First-principles data

## CrSmB₄ in Pbam, No. 55, (100) slab, outermost layer B, subsurface B and SmCrB
r²SCAN results
remark: 4f moments left out
moment within spheres of topmost atoms (Cr): 1.34 μB

## spinel magnesium ferrite, (310) slab, outermost layer a half-occupied layer of FeO₂, subsurface O
r2SCAN+U results
moment within spheres of topmost atoms (Fe): 3.65 μB

## filled beta-manganese Co₂Mo₃N, (211) slab, outermost layer Mo, subsurface 2 Mo
r²SCAN results
moment within spheres of topmost atoms (Co): 1.81 μB

## RhFe₂Cr in I4/mmm, No. 139, (101) slab, outermost layer a half-occupied layer of Cr, subsurface Fe
r²SCAN results
moment within spheres of topmost atoms (Cr): 3.69 μB
moment within spheres of topmost atoms (Fe): 3.14 μB
moment within spheres of topmost atoms (Rh): 0.56 μB

## TiErGe in P4/nmm, No. 129, (001) slab, outermost layer Er, subsurface Ge
r²SCAN results
remark: 4f moments left out
moment within spheres of topmost atoms (Ti): 0.70 μB

## Ca2FeO3Cl in P4/nmm, (101) surface, ending in O over Fe
r2SCAN+U results
moment within spheres of topmost atoms (Fe): 3.69 μB

## La3AlVS7 in P63, (11-20) surface, ending in La over LaS2
r²SCAN results
moment within spheres of topmost atoms (V): 2.20 μB

## dolomite-type MnSnB₂O₆, (0001) slab, outermost layer a half-occupied layer of Mn, subsurface BO₃
r2SCAN+U results
moment within spheres of topmost atoms (Mn): 3.95 μB

## Fe₂USi₂ in I4/mmm, No. 139, (103) slab, outermost layer Fe, subsurface Si
r²SCAN results
moment within spheres of topmost atoms (Fe): 2.47 μB
moment within spheres of topmost atoms (U): 2.28 μB

## Ta₃FeS₆ in P6₃22, No. 182, (0001) slab, outermost layer a half-occupied layer of Fe, subsurface 3 S
r²SCAN results
moment within spheres of topmost atoms (Fe): 2.92 μB

## Al₈Cr₄Lu in I4/mmm, No. 139, (110) slab, outermost layer a half-occupied layer of Cr, subsurface 2 Al
r²SCAN results
moment within spheres of topmost atoms (Cr): 3.39 μB